Simulation summary

At the rigid-ion Morse (force field) level, NiZrO$_3$ in R$\bar{3}$ shows a single-crystal elastic constant C44 of 54.33 GPa, a Hill-averaged Poisson ratio of 0.323, a polycrystalline longitudinal sound velocity of 6.661 km/s, a transverse sound velocity v$_t$ of the polycrystalline aggregate of 3.405 km/s and an elastic Debye temperature θ$_D$ of 499.5 K.

At the r²SCAN, of the electrons alone, at long wavelengths level, SbP$_3$O$_9$ in Cc shows a birefringence magnitude of 0.062 and a real part of the refractive index of 1.647.